DFT results

* CaGa₃LaO₇ (space group No. 35): r2SCAN unit cell volume (Z = 4) 665.8 Å³
* BaNb₂O₆Sr (space group No. 123): PBE conventional cell volume 136.9 Å³, number of formula units Z 1
* Tl2CoF5 (space group Cmcm): PBE+U cell volume 634.6 Å³, number of formula units Z 4, volume per atom 19.83 Å³
* Au₄B (space group No. 166): PBEsol unit cell volume (hexagonal axes) 480.4 Å³, number of formula units Z 6
* CsNaSbTl (space group No. 160): PBEsol unit-cell volume (hexagonal axes) 455.9 Å³, number of atoms in the cell 12
* BeCdSeTe (space group No. 9): TM unit cell volume (Z = 4) 391.1 Å³, volume per atom 24.45 Å³
* CdKNaS₂ (space group No. 13): r2SCAN cell volume V 328.0 Å³, number of atoms in the cell 10
* CCl₆SeSr₆ (space group No. 123): PBEsol unit cell volume 405.0 Å³, number of atoms in the cell 14, volume per atom 28.93 Å³